| Crystal | Method | Remark | Adsorption energy of C less that of O by RPBE [eV] |
|---|---|---|---|
| cubic Laves phase W2Hf | RPBE | +2.60 eV on another face | 3.20 |